Calculated properties

According to r2SCAN+rVV10 shifted to the HSE06 gap, K3Pr2AcS6 (C2/m) (remark: 4f levels left out) has a direct absorption onset at α = 1 μm⁻¹ of 3.64 eV, a calculated absorption onset relative to the band gap of 0.30 eV, a direct absorption onset at α = 10 μm⁻¹ of 3.78 eV, a direct-transition absorption coefficient α(589 nm) of 0.00 per μm and a limiting efficiency of a 0.5-micrometre-thick solar cell based on the direct absorption spectrum of 0.7 %.
According to r2SCAN shifted to the HSE06 gap, indium vanadate-V has a direct absorption onset at α = 1 μm⁻¹ of 3.08 eV, a calculated absorption onset relative to the band gap of 0.04 eV, a direct absorption onset at α = 10 μm⁻¹ of 3.68 eV, a direct-transition absorption coefficient α(589 nm) of 0.00 per μm and a limiting efficiency of a 0.5-micrometre-thick solar cell based on the direct absorption spectrum of 3.7 %.